## Fe2CS (Pmc2_1, no. 26)
SCAN results
remark: another spin order may be lower
net magnetic moment: 0.92 μB per formula unit